Calculations on the (001) facet of triclinic CuScTi11O24 in No. 2 (on: cation) with r²SCAN+U yield an adsorption energy for CO bound to a cationic metal or metalloid centre of -1.35 eV, an adsorption energy for H2O bound to a cationic metal or metalloid centre of -0.94 eV and a CO adsorption energy minus H2O adsorption energy on a metal/metalloid cation of -0.41 eV.